[r2SCAN+rVV10] Hg₃HfS₂Cl₆ (space group P2₁/c): normalized first moment of the occupied Cl 3p projected density of states about the VBM = -1.70 eV